DFT results

* monoclinic Na2O3Se (space group P2_1/c): r2SCAN+rVV10 interfacial adhesion work W_adh with Ag(001) at the r²SCAN+rVV10 level 0.47 J m-2